Within PBEsol, Ba3Eu3Ca2Mg4 (No. 139) (remark: not the ground state) is found to have a formation enthalpy of 0.0 eV per atom.
Within r²SCAN+rVV10, Sn2NbTe6 (No. 12) is found to have a B0 of 31 GPa.
MnSO3·3H2O (No. 19) was studied in r²SCAN+U+rVV10, where its number of electrons in occupied 3d states per Mn atom equals 5.2, its centre of gravity of the occupied Mn 3d states with respect to the top of the valence band equals -1.99 eV, its number of electrons in occupied 1s states per H atom equals 0.4, its centre of gravity of the occupied H 1s states with respect to the top of the valence band equals -8.14 eV, its number of electrons in occupied 3p states per S atom equals 2.1 and its centre of gravity of the occupied S 3p states with respect to the top of the valence band equals -5.55 eV.
Ba6As2PO (No. 14) was studied in r²SCAN+rVV10, where its maximum ρλ over the transport axes equals 251 ×10⁻¹⁶ Ω m² and its current spin polarization equals 79 %.